Simulation summary

ThS (Fm-3m) by B3LYP → cell volume V (Z = 4) 192.9 Å³
CaMoO3 (Pnma) by r2SCAN+U → unit cell volume 239.8 Å³, number of formula units Z 4
WPb2 (P6222) by PET-OMAD-S (machine-learned potential) → unit-cell volume 195.6 Å³, number of atoms in the cell 9
Pt4 Y3 (R-3, rhombohedral) by r2SCAN meta-GGA → volume of the unit cell (hexagonal axes, Z = 6) 861.0 Å³, volume per atom 20.50 Å³
Ni (Fm-3m, cubic) by optB88-vdW → unit cell volume (4 atoms) 43.36 Å³
CaCeMnFeO6 (P21) by r2SCAN meta-GGA → volume of the conventional unit cell (20 atoms) 224.8 Å³
Cu3 Ni1 (I4/mmm, tetragonal) by DFT (PBE) → conventional cell volume 93.39 Å³, number of formula units Z 2
X2-Sc2SiO5 (C2/c) by r2SCAN meta-GGA → cell volume V 750.1 Å³, number of atoms in the cell 64, volume per atom 11.72 Å³
Ga1 Ir1 Ti1 Zn1 (F-43m, cubic) by vdW-DF3-opt1 → cell volume V 227.4 Å³, number of formula units Z 4
Pd1 Si1 Zr1 (Pnma, orthorhombic) by r2SCAN meta-GGA → unit-cell volume 197.0 Å³, number of atoms in the cell 12
B6 Sc1 V2 (P6/mmm, hexagonal) by PET-OMat-S (machine-learned potential) → cell volume V 76.24 Å³, number of atoms in the cell 9
Sc3Hf4NbN8 (R-3m) by r2SCAN meta-GGA → unit cell volume (hexagonal axes, Z = 3) 545.8 Å³